Computed values

Formula	Symmetry	System	Method	Remark	Result
KGdThTe6	Imm2, orthorhombic	-	r²SCAN	-	maximum magnetic moment on an individual atom 7.06 μ_B; saturation magnetization 0.00 T; energy of the lowest non-ferromagnetic order relative to the ferromagnetic state -1 meV per magnetic atom
Ba5Si2N6	C2/c	-	r²SCAN	-	formation energy relative to the convex hull 7 meV per atom; energy of cohesion 4.79 eV atom⁻¹; crystal density 5.49 g/cm^3
FrEuI3	Cmcm	-	r²SCAN+rVV10	-	Eu-projected spin moment magnitude from a calculation with spin-orbit coupling 6.90 μ_B; total ms (with SOC) 6.98 μB per formula unit
AcZnAl3	I4mm, tetragonal	-	r²SCAN	-	reflectance at 450 nm 62 %; reflectance at 550 nm 60 %; reflectance at 633 nm 59 %; reflectance at 650 nm 59 %
Mn2Pd3O8	C2/m, monoclinic	at 300 K	r²SCAN+U	-	lattice thermal conductivity along the a axis within a single 100 nm grain 4.9 W m⁻¹ K⁻¹; lattice thermal conductivity along the b axis within a single 100 nm grain 10 W m⁻¹ K⁻¹; lattice thermal conductivity along the c axis within a single 100 nm grain 11 W m⁻¹ K⁻¹
non-crystalline Ti24.5Pb6.4Si4.6O64.5	-	-	r²SCAN+rVV10	a learned potential made the glass	mass per unit volume 4.617 g/cm^3; Young's modulus of elasticity 77.086 GPa; average cation coordination 5.420; mean nearest-neighbour bond distance 2.038 Å; energy of formation ΔEf -2.997 eV atom⁻¹
ScPd8In2	C2/m, monoclinic	-	r²SCAN	-	In quadrupolar coupling constant CQ (absolute value) 84.7 MHz; highest-frequency In NQR line 14.0 MHz
CaPd4In	F-43m, cubic	-	r²SCAN	-	Ca 3d partial density of states at the Fermi level per eV per Ca atom 0.12; Pd 4d partial density of states at the Fermi level per eV per Pd atom 0.47; In 5s partial density of states at the Fermi level per eV per In atom 0.082; In 5p partial density of states at the Fermi level per eV per In atom 0.23
YNbIr2Sb2	Pmn21, orthorhombic	(110) face, 8.0 Å film	TASK	-	surface ionization potential 3.42 eV
kesterite Cu2ZnGeTe4	-	Ni at the Zn position, in the growth that favours it most	r²SCAN+rVV10 with HSE06 band edges	-	E_form at the VBM (q = +1) 0.69 eV; E_form at the VBM (q = 0) 0.41 eV; E_form at the VBM (q = -1) 0.95 eV; E_form at the VBM (q = -2) 1.94 eV
tantala	C2, monoclinic	conduction electrons	HSE06+SOC	-	peak τ-scaled power factor σS²/τ at 300 K 10 ×10¹⁰ W/(m K² s); peak τ-scaled power factor σS²/τ at 600 K 33 ×10¹⁰ W/(m K² s); peak τ-scaled power factor σS²/τ at 900 K 53 ×10¹⁰ W/(m K² s)
InGa2Al2N5	Imm2	-	r²SCAN+D3(BJ)-ATM	-	enthalpy of formation -0.92 eV atom⁻¹